Calculated properties

CuCrS2 (R3m, no. 160) was studied in DFT-r2SCAN, where its net magnetic moment equals 0.00 μB/formula unit. Within DFT-r2SCAN, Ca2RuTaO6 (C2/m, no. 12) (remark: another spin order may be lower) is found to have a total spin moment per formula unit of 1.0 μB. Within DFT-r2SCAN, cubic perovskite NaMoO3 (remark: the magnetic order is undecided) is found to have a magnetic moment of 0.17 μB/formula unit. KNa4F5 (C2/m, no. 12) was studied in r2SCAN+U, where its total magnetic moment equals 0.00 μB/formula unit. Within DFT-r2SCAN, LiAlSe2 (Cmmm, no. 65) is found to have a total spin moment per formula unit of 0.00 μB. Within DFT-r2SCAN, BaMnAs2 (P21/m, no. 11) is found to have a net moment of 0.00 μB/formula unit. Within r2SCAN+rVV10, KSnP (R3m, no. 160) is found to have a net magnetisation of 0.00 μB per formula unit. Lu6PtGe2Si8 (Pmm2, no. 25) was studied in DFT-r2SCAN, where its total spin moment per formula unit equals 0.00 μB. Within r2SCAN+U, FeTi3TaO10 (C2/m) is found to have a magnetic moment of 0.00 μB per formula unit. NaMoTl2F6 (Fm-3m) was studied in BLYP, where its magnetic moment equals 3.0 μB per formula unit. Within rev-vdW-DF2, full-Heusler Ni2VSn (remark: in its own antiferromagnetic order) is found to have a magnetic moment per formula unit of 0.00 μB. MnSiF6 (R-3, no. 148) was studied in DFT-HSE06 (remark: the magnetic order is undecided), where its total magnetic moment equals 0.00 μB per formula unit. GaHf4Se8 (F-43m, no. 216) was studied in DFT-PBE, where its magnetic moment equals 0.00 μB per formula unit. Within DFT-r2SCAN, BaRh5P2 (Immm, no. 71) is found to have a net moment per formula unit of 0.00 μB. K4CaBr6 (R-3c, no. 167) was studied in r2SCAN+rVV10, where its net magnetisation per formula unit equals 0.00 Bohr magnetons. Sc5Bi4Se (I4/mmm, no. 139) was studied in DFT-r2SCAN, where its net magnetic moment equals 0.00 μB per formula unit.